Crystal, Symmetry, System, Functional, Calculated band gap E_g [eV], measured
K6BaBr8, "Fm-3m, #225", -, HSE06, 5.76, -
zincblende cadmium sulphide, -, -, r²SCAN+rVV10, 1.52, band gap = 2.4 eV (sphalerite)
CaHfTa2O8, "P2, #3", -, PBE0, 6.62, -
Y3RuAl3Sn2, P-62m, on the lattice of Sc3RuAl3Sn2, HISS, 0.00, -
GeCl2, Pnma, -, evGW@r²SCAN, 3.80, -
CaLaPrZn, I4/mmm, -, PBEsol, 0.00, -
HgNp(SO4)2, P-3m1, -, HSE06, 1.58, -
Bi2AsS2, C2/m, -, LDA, 0.00, -